Formula & Symmetry & Case & Method & Calculated E$_{gap}$ [eV] \\
\hline
ordered MgSe$_{0.5}$Te$_{0.5}$ & P4/mmm & +1.12% shear strain between [100] and [001] & MGGAC & 1.8 \\